First-principles data

ZrI2 (Pmn21) | HSE06 + spin-orbit coupling | undoped Seebeck coefficient (a, 600 K) -384 μV/K | undoped Seebeck coefficient (a, 900 K) -248 μV/K | undoped Seebeck coefficient (b, 600 K) 341 μV/K | undoped Seebeck coefficient (b, 900 K) 242 μV/K | undoped Seebeck coefficient (c, 600 K) 661 μV/K | undoped Seebeck coefficient (c, 900 K) 472 μV/K
MgCN2 (P63/mmc), P on N's site | hybrid DFT (HSE06) | transition level above valence band (+1/0) 0.62 eV | transition level below conduction band (+1/0) 4.35 eV
CdTeI (C2/m, No. 12) | hybrid DFT (HSE06) | least vertical distance from the electrons' band to the next, near its edge, in HSE06, up to 5 eV 1.03 eV
BiGaTiS5 (P3) | r2SCAN+rVV10 | magnetic moment 0.00 μB/atom